DFT results

Task: estimate the MEAM (force field) result for FeNi (space group P$\bar{6}$m2).
Answer: unit-cell volume (Z = 1) 22.92 Å³ and volume per atom 11.46 Å³

Q: What does DFT-r2SCAN give for ReMn3Sb2 (space group P-4m2)?
A: The cell volume (6 atoms) is 108.1 Å³.

Q: What does DFT-r2SCAN give for Al$_6$Ca$_3$LiO$_{12}$ (space group Cmm2)?
A: The volume of the conventional unit cell (88 atoms) is 1461 Å³ and the volume per atom is 16.60 Å³.

Task: estimate the DFT-PBEsol result for ruthenium (space group Fm$\bar{3}$m).
Answer: unit cell volume (4 atoms) 53.51 Å³

Q: What does DFT-r2SCAN give for Cu2Zn2O3 (space group P2)?
A: The cell volume (77 atoms) is 942.5 Å³.

Q: What does DFT-PBEsol give for W$_2$NbHfN$_4$ (space group P3m1)?
A: The unit-cell volume (Z = 1) is 83.49 Å³.

Q: What does DFT-r2SCAN give for Cu$_3$LaO$_6$ (space group P$\bar{1}$)?
A: The volume of the conventional unit cell (40 atoms) is 493.6 Å³.

Task: estimate the DFT-PBEsol result for NiW (space group P4/mmm).
Answer: cell volume V (Z = 1) 25.93 Å³

Task: estimate the DFT-PBE result for HgCd3S4 (space group P3m1).
Answer: cell volume V 210.7 Å³ and number of formula units Z 1

Task: estimate the DFT-r2SCAN result for GaScRb$_2$Br$_6$ (space group R$\bar{3}$).
Answer: conventional cell volume (hexagonal axes) 1041 Å³ and number of atoms in the cell 30

Task: estimate the WC result for HfNiP (space group P-6m2).
Answer: cell volume V 42.48 Å³, number of formula units Z 1 and volume per atom 14.16 Å³

Task: estimate the DFT-r2SCAN result for FeAuSn2 (space group P-3m1).
Answer: unit cell volume (Z = 1) 82.72 Å³

Q: What does DFT-r2SCAN give for Ca4Cu8PbGeAs6 (space group I-42m)?
A: The unit cell volume (40 atoms) is 725.6 Å³.

Q: What does PET-OMAD-S+D3(BJ) (machine-learned potential) give for Ga$_2$Li$_2$S$_2$TeSe (space group C2)?
A: The volume of the unit cell is 344.5 Å³ and the number of formula units Z is 2.

Q: What does DFT-r2SCAN give for La2CuCoO6 (space group R-3)?
A: The conventional cell volume (hexagonal axes) is 341.4 Å³ and the number of atoms in the cell is 30.

Q: What does PET-OMAD-S (machine-learned potential) give for Ta2Si (space group I4/mcm)?
A: The unit cell volume is 189.8 Å³ and the number of formula units Z is 4.

Q: What does optB86b-vdW give for 1T-hafnium disulfide (space group P$\bar{3}$m1)?
A: The cell volume (Z = 1) is 66.27 Å³.

Q: What does r2SCAN+U give for VCaF$_5$ (space group P2$_1$/c)?
A: The unit-cell volume (Z = 4) is 396.2 Å³.

Q: What does PET-OMAD-S (machine-learned potential) give for La3Sn (space group Pm-3m)?
A: The cell volume V (4 atoms) is 120.7 Å³ and the volume per atom is 30.17 Å³.

Q: What does vdW-DF3-opt2 give for AuRhRu$_2$Ba$_2$B$_4$ (space group C222)?
A: The unit-cell volume is 353.0 Å³ and the number of formula units Z is 2.

Task: estimate the PET-OMat-S+D3(BJ) (machine-learned potential) result for cadmium chloride (space group R$\bar{3}$m).
Answer: volume of the conventional unit cell (hexagonal axes, 9 atoms) 226.8 Å³

Q: What does DFT-r2SCAN give for In$_2$Ca$_2$SrN$_4$ (space group P2$_1$)?
A: The volume of the conventional unit cell (72 atoms) is 1237 Å³.

Q: What does DFT-r2SCAN give for AlBAs2 (space group I-42d)?
A: The volume of the unit cell is 286.7 Å³ and the number of formula units Z is 4.

Q: What does MS1 give for Cr$_3$TiW$_2$ (space group Amm2)?
A: The cell volume is 161.9 Å³, the number of formula units Z is 2 and the volume per atom is 13.49 Å³.